We ran r2SCAN on Sr5La5CuNi4O20 (P1) and found that its r2SCAN full-QHA average linear CTE at 300 K is 12.4 ppm/K and its proportion of the positive part of the thermal expansion coefficient α at 300 K cancelled by phonons with Grüneisen parameter γ < 0, from the r2SCAN functional is 0.00 %.